First-principles data

Task: estimate the r2SCAN+rVV10 result for ZnPS3 on WSe2.
Answer: binding energy E_b 15.64 meV/Å², interlayer separation 3.546 angstrom and interfacial dipole -0.03 eV

Q: What does r²SCAN give for orthorhombic Sn2InIr2RhY3 [Amm2]?
A: The DOS at E_F is 0.77 per eV per atom.

Task: estimate the r²SCAN result for orthorhombic ZnMgBaS3 [Cmcm] (calculated at 300 K).
Answer: force from third-order IFCs as % of that from second-order IFCs at classical thermal displacements 20, four-phonon share of heat-carrying phonon scattering in per cent 10 and off-diagonal contribution to lattice thermal conductivity in percent 10

Q: What does r²SCAN give for orthorhombic Ga3Ir2Mg [Cmmm]?
A: The color coordinate L* is 71, the CIELAB a* is 5, the b* is 21 and the chroma in the CIE L*a*b* colour space is 22.

Q: What does r²SCAN give for monoclinic Mn8TaZr3 [Cm]?
A: The unsigned on-site spin magnetic moment (Ta, w/ SOC) is 0.52 Bohr magnetons and the net spin magnetisation including spin-orbit coupling is 4.92 μB per formula unit.

Task: estimate the r²SCAN result for hexagonal AlMn2C [P63/mmc].
Answer: first-neighbor distance r(Mn–C) 1.98 angstrom and first-neighbor distance r(Mn–Al) 2.68 angstrom

Task: estimate the r²SCAN result for the oxygen–magnesium complex (O_P–Mg_In) in InP.
Answer: lowest calculated energy vs. the NN pair (charge 0, separation 4.9 Å) 0.67 eV

Q: What does r²SCAN give for Y2Ag7O2Br7Cl2 [I4/mmm]?
A: The V/N is 22.6 Å3/atom.

Task: estimate the r²SCAN result for hexagonal Cs3B6H12Se4Br [P63mc].
Answer: Fröhlich α (electrons) 6.77, Fröhlich α (holes) 13.9 and mean longitudinal optical phonon energy 14 meV

Q: What does r2SCAN+D4 give for tetragonal B2NP [P-4m2]?
A: The hole eff. mass (directional harmonic avg.) is 0.272 m_0.

Q: What does r²SCAN give for the 193Ir Mössbauer spectrum of La8RhIr4 [R-3m]?
A: The average isomer shift relative to Ir metal is 3.59 mm/s.

Task: estimate the HSE result for monoclinic W4BC [P2/c] (periodic 1/1 multilayer) (remark: doubtful: it includes the strain energy of another functional's geometry).
Answer: enthalpy of formation -0.07 eV per atom

Q: What does r²SCAN give for tetragonal Co4La2Ge3P [P4mm]?
A: The V/N is 16.8 Å3/atom.

Task: estimate the r²SCAN result for cubic Fe6La12Sb [Im-3].
Answer: La 5d orbital occupancy per atom 2.3, La 5d-band center vs. E_F (occupied states) -1.46 eV, La 4f orbital occupancy per atom 0.1, La 4f-band center vs. E_F (occupied states) -1.15 eV, Fe 3d orbital occupancy per atom 6.8 and Fe 3d-band center vs. E_F (occupied states) -2.21 eV

Q: What does r²SCAN give for tetragonal Al3PtPd2 [P4/mmm]?
A: The unscreened free-carrier plasma energy ħω_p is 7.55 eV, the lowest bare plasma energy over all polarisations is 6.91 eV, the energy of the lowest plasmon mode is 19.08 eV, the Q_LSP (−ε′/ε″) at 633 nm is 2.9, the percentage of solar radiation absorbed by an opaque slab is 27 % and the T_lum (film thickness 10 nm) is 67 %.

Task: estimate the r²SCAN result for tetragonal CrCuSr2O3S [P4/nmm].
Answer: Sr-projected ⟨ω_ph⟩ 143 1/cm, Cu-projected ⟨ω_ph⟩ 93 1/cm, Cr-projected ⟨ω_ph⟩ 309 1/cm, O-projected ⟨ω_ph⟩ 391 1/cm and S-projected ⟨ω_ph⟩ 227 1/cm

Task: estimate the r²SCAN result for monoclinic Pt2Pd5La5 [C2/m].
Answer: Pt 5d orbital occupancy per atom 9.0 and Pt 5d-band center vs. E_F (occupied states) -3.34 eV

Task: estimate the PET-MAD-S 1.6 (machine-learned potential) result for orthorhombic NiP [Cmcm] (lattice parameters set to MoP values).
Answer: lowest Γ-point phonon frequency excluding acoustic modes (imaginary reported as negative) -183.0 1/cm

Task: estimate the r2SCAN+rVV10 result for MgCd2GeTe2Se2 [P3m1].
Answer: V/N 28.9 Å3/atom

Q: What does HSE give for Ta2AlC [R3m]?
A: The lowest Γ-point phonon frequency excluding acoustic modes (imaginary reported as negative) is 140.6 1/cm.

Q: What does r2SCAN+rVV10 give for orthorhombic LaGeBi [Cmcm]?
A: The La 5d orbital occupancy per atom is 2.1, the La 5d-band center vs. E_F (occupied states) is -2.20 eV, the La 4f orbital occupancy per atom is 0.2, the La 4f-band center vs. E_F (occupied states) is -1.41 eV, the Ge 4s orbital occupancy per atom is 1.4 and the Ge 4s-band center vs. E_F (occupied states) is -8.13 eV.

Task: estimate the r²SCAN result for orthorhombic NiNbMo [Ima2].
Answer: electron-phonon coupling strength λ 0.715 and electronic mean free path at T = 300 K 2.187 nm

Task: estimate the r²SCAN result for monoclinic ZrCu4Se4 [P2/m].
Answer: B_0 68 GPa

Task: estimate the r2SCAN with spin–orbit coupling result for hole carriers in orthorhombic CdAg2GeTe2Se2 [Fmm2] (remark: The undoped crystal's own electrons and holes change the coefficient by 10 μV/K or more up to 10¹⁹ per cm³ at 300 K, up to 10²⁰ at 600 K and up to 10²⁰ at 900 K, and the second set's often at heavier doping and lower temperature too. Those values, of which some even have their sign reversed, hang on the gap, and on giving electrons and holes the same relaxation time. r2SCAN usually makes a gap too narrow. HSE06 gives these bands a gap of 0.41 eV).
Answer: absolute Seebeck coefficient S(T = 600 K) at doping level N = 1e+18 cm⁻³ -24 μV/K, absolute Seebeck coefficient S(T = 600 K) at doping level N = 1e+19 cm⁻³ 91 μV/K, absolute Seebeck coefficient S(T = 600 K) at doping level N = 1e+20 cm⁻³ 227 μV/K and absolute Seebeck coefficient S(T = 600 K) at doping level N = 1e+21 cm⁻³ 90 μV/K